Simulation summary

According to r2SCAN+rVV10 shifted to the HSE06 gap, FrAcSe2 (space group R-3m) has an onset of direct absorption at 1 per μm of 3.34 eV, a calculated onset above band gap of 0.16 eV, an onset of direct absorption at 10 per μm of 3.58 eV, a direct absorption at 589 nm of 0.00 per μm and an efficiency of an ideal solar cell 0.5 μm thick by direct absorption of 1.9 %.
At the HSE level, F on O's site in RbIO4 (space group I41/a) (remark: further charges may be stable) shows a transition level above valence band (+1/-1) of 2.60 eV and a transition level below conduction band (+1/-1) of 1.96 eV.
At the r²SCAN level, Rb2In3Re5O20 (space group C2/c) shows a density of 5.41 g/cm³, an energy above competing phases of 117 meV/atom and a cohesive energy of 5.21 eV/atom.
According to GGA-PBEsol, Cd2Ge2AsP2Sb (space group C2) (on the lattice of Cd2Sn2AsP2Sb) has a lowest optical phonon at the zone centre (negative if imaginary) of 53.33 cm⁻¹.
At the r2SCAN+SOC level, electron carriers in Ba8In8O19 (space group Cm) shows a Seebeck coefficient at 300 K (doping 1e+18 per cm³) of -417 μV/K, a Seebeck coefficient at 300 K (doping 1e+19 per cm³) of -225 μV/K, a Seebeck coefficient at 300 K (doping 1e+20 per cm³) of -75 μV/K and a Seebeck coefficient at 300 K (doping 1e+21 per cm³) of -11 μV/K.
At the HSE06+SOC level, Zr2Ni2GaBi (space group I-42d) shows a undoped Seebeck coefficient (300 K) of -410 μV/K, a undoped Seebeck coefficient (600 K) of -217 μV/K and a undoped Seebeck coefficient (900 K) of -177 μV/K.
At the HISS+SOC level, Ba2AuAs (space group Fm-3m) shows a calculated smallest direct gap of 1.304 eV.
According to r²SCAN, ordered K1.5Na0.5BeF4 (space group P-3m1) has a gap slope with pressure of 155 meV/GPa, a calculated gap slope with log volume of -6.07 eV, a calculated least direct gap slope with log volume of -5.99 eV and a hydrostatic bulk modulus of 39.1 GPa.